- YCuHfS4 [Imma]: HSE06 with spin–orbit coupling intrinsic electrical conductivity divided by the relaxation time at 600 K 0.00022 ×10¹⁸ per Ω m s, intrinsic electrical conductivity divided by the relaxation time at 900 K 0.010 ×10¹⁸ per Ω m s
- Ba3NBi [P63/mmc]: rev-vdW-DF2 E_form -0.9 eV per atom
- V₂O₃F₃ [P1, triclinic]: HSE calculated min. direct gap 2.16 eV
- Ti₂Cu₅Ni₅ [Pmmm, orthorhombic], 1 + 1 superlattice: EAM (force field) B0 120 GPa
- RbCoNpN₃ [P1̄, triclinic]: r²SCAN magnitude of the Co spin magnetic moment with spin-orbit coupling 1.27 μ_B, magnitude of the Np spin magnetic moment with spin-orbit coupling 1.32 μ_B
- BaBi₂O₆ [Fddd, orthorhombic], (010) face, 4.0 Å film: HSE average nearest-neighbor distance 2.070 Å, slab thickness between the outermost nuclei 2.373 Å, minimum atomic pair distance r_min 1.953 Å
- La2ZnTiO6 [P21/c], Al on Ti's site, in the growth that favours it most: r2SCAN with HSE06 band edges defect formation energy at the valence band maximum (q = +1) 1.25 eV, defect formation energy at the valence band maximum (q = -1) 2.06 eV
- Y₆CdSi₂S₁₄ [P3, trigonal]: r2SCAN shifted to the HSE06 gap static refractive index n(0) 2.53, ε∞ 6.39, n(589 nm) 2.66, long-wavelength birefringence 0.010, birefringence value (Δn) at λ = 589 nm 0.008, Abbe number 15
- Mg₃HfTi₂Ag₆ [Cmmm, orthorhombic], +1% uniaxial strain along [100]: HSE electronic density of states near the Fermi level (within about 0.4 eV) 0.436 states/eV per atom, spin polarization near the Fermi level 9.07 %, highest spin moment of any atom 1.194 μ_B
- nowackiite (Cu₆Zn₃As₄S₁₂), (011̄2) face, terminated by CuS over CuS and Zn, from the bulk band edges: HSE surface ionization potential (IP) 5.5 eV
- Co₂Ge₃ [C2/c, monoclinic]: r²SCAN calculated band gap Eg 0.0 eV
- Sr₂PdSn₆ [P3̄m1, trigonal]: r²SCAN shear modulus μ 21 GPa, Young's modulus 55 GPa
- PbPd₆Bi [P4/mmm, tetragonal]: rev-vdW-DF2 atomic volume 18 Å^3/atom
- silver chromium thiophosphate [P2/c, monoclinic], freestanding sheet, 2 layers: r2SCAN+rVV10 (remark: not the ground state) E_vac − E_CBM 4.9 eV
- NaTl₂AsI₆ [R3, rhombohedral]: r2SCAN+rVV10 atomic volume 39 Å^3/atom
- SrSnS₂ [Cm, monoclinic]: HSE06 with spin–orbit coupling 600 K thermoelectric power (TEP) without doping -7 μV/K, 900 K thermoelectric power (TEP) without doping -18 μV/K
- Ni₅AlSb [P4/mmm, tetragonal]: r²SCAN Sb quadrupolar coupling constant CQ (absolute value) 90.9 MHz, highest pure quadrupole resonance frequency of antimony 27.3 MHz
- Hf₂Ni₃Zn [P4mm, tetragonal]: r²SCAN E_form -0.4 eV per atom
- Sr2La4As3N2 [I4/mmm]: r2SCAN+rVV10 (remark: metallic, and in good metals electrons carry most of the heat) Pugh's ratio B/G 1.96, longitudinal sound velocity 4.47 km s⁻¹, transverse acoustic velocity 2.46 km s⁻¹, Debye sound velocity vD 2.75 km s⁻¹, Debye characteristic temperature 273 K, minimum lattice thermal conductivity 0.58 W m-1 K-1
- InAlS₃ [Cmc2₁, orthorhombic], mobile electrons: HSE06 with spin–orbit coupling thermopower at 900 K for a doping level of 1e+18 cm⁻³ -646 μV/K, thermopower at 900 K for a doping level of 1e+19 cm⁻³ -449 μV/K, thermopower at 900 K for a doping level of 1e+20 cm⁻³ -259 μV/K, thermopower at 900 K for a doping level of 1e+21 cm⁻³ -116 μV/K
- La₃MgPt₂AuIn₂ [Amm2, orthorhombic]: r²SCAN E_form -1.0 eV per atom
- AgIn₄Ga [I4/mcm, tetragonal]: r²SCAN elastic constant C11 66.4 GPa, elastic constant C12 36.2 GPa, elastic constant C13 45.0 GPa, elastic constant C33 63.2 GPa, elastic constant C44 0.8 GPa, elastic constant C66 8.8 GPa
- SrBiCuOSe₂ [P2₁/m, monoclinic], mobile electrons: r2SCAN with spin–orbit coupling (remark: The undoped crystal's own electrons and holes change the coefficient by 10 μV/K or more up to 10¹⁹ per cm³ at 900 K, and the second set's often at heavier doping and lower temperature too. Those values hang on the gap, and on giving electrons and holes the same relaxation time. r2SCAN usually makes a gap too narrow. HSE06 gives these bands a gap of 1.40 eV) maximum power factor divided by relaxation time at room temperature 10 ×10¹⁰ W/(m K² s), maximum power factor divided by relaxation time at 600 K 16 ×10¹⁰ W/(m K² s), maximum power factor divided by relaxation time at 900 K 19 ×10¹⁰ W/(m K² s)
- ScSeBr [Pmmn, orthorhombic]: r2SCAN+rVV10 CBM effective mass 1.40 m_0
- Ca2AuAl3 [P63/mmc]: r²SCAN average partial charge on calcium by Bader partitioning 1.30 e, average partial charge on gold by Bader partitioning -2.70 e, average partial charge on aluminum by Bader partitioning 0.03 e
- K2Pb(CO3)2 [R-3m]: r²SCAN CBM effective mass 0.65 m_0
- MgPdIn2 [Cmcm]: r²SCAN (remark: metallic, and in good metals electrons carry most of the heat) Pugh's ratio B/G 2.71, longitudinal sound velocity 3.77 km s⁻¹, transverse acoustic velocity 1.88 km s⁻¹, Debye sound velocity vD 2.11 km s⁻¹, Debye characteristic temperature 230 K, minimum lattice thermal conductivity 0.56 W m-1 K-1
- UFe₃B₂ [P6/mmm, hexagonal]: r²SCAN shear modulus μ 93.2 GPa, Young's modulus 241 GPa, Poisson's ratio ν 0.29, crystallographic density Dx 10.9 g/cm3, bulk modulus 192 GPa, universal anisotropy index A^U 0.23
- V₃Al₂ [C2/c, monoclinic]: r²SCAN partial DOS of V 3d states at EF per eV and V atom 1.16, partial DOS of Al 3p states at EF per eV and Al atom 0.12
- iron(III) chloride [P312, trigonal]: r2SCAN+U+rVV10 magnetic moment 0.0 μ_B/atom
- spinel cadmium indium selenide: r²SCAN E_form -0.7 eV per atom
- rutile-type magnesium hydride: rev-vdW-DF2 calculated band gap Eg 3.8 eV